DFT results

Pd in I4/mmm / GFN1-xTB (tight binding) / unit-cell volume (2 atoms) 31.63 Å³
Ta6PtAl in Pm-3, No. 200 / MACE-MPA-0 (machine-learned potential) / cell volume (8 atoms) 137.1 Å³ / volume per atom 17.14 Å³
KNaPbPt2Ir4B7N7Te12 in P1, No. 1 / r²SCAN+rVV10 / cell volume 753.2 Å³ / number of atoms in the cell 35 / volume per atom 21.52 Å³
pyrochlore PbTiO3 / r²SCAN+rVV10 / unit cell volume (Z = 16) 1066 Å³
Ba4Cl3FAt4 in I-42m, No. 121 / r²SCAN+rVV10+SOC / unit cell volume (24 atoms) 844.5 Å³
AgSe3 in P4/mmm, No. 123 / PBE+D4 / unit-cell volume (4 atoms) 86.46 Å³
chalcopyrite AgInS2 / CHGNet 0.3.0 (machine-learned potential) / volume of the unit cell (16 atoms) 404.0 Å³
Fe2Ga5 in I4/mmm, No. 139 / r²SCAN / cell volume V 220.1 Å³ / number of formula units Z 2
BiP3Se2Te4 in Imm2, No. 44 / PET-OMAD-S (machine-learned potential) / conventional cell volume 485.5 Å³ / number of atoms in the cell 20
GaAlBN3 in P3m1 / r²SCAN+rVV10 / cell volume V (6 atoms) 55.36 Å³
NiCo2Ge2 in P4/mbm, No. 127 / PBEsol / volume of the unit cell (Z = 2) 118.0 Å³ / volume per atom 11.80 Å³
MnFePtNi in Pmmm, No. 47 / LDA (remark: doubtful) / conventional cell volume (Z = 1) 46.18 Å³ / volume per atom 11.54 Å³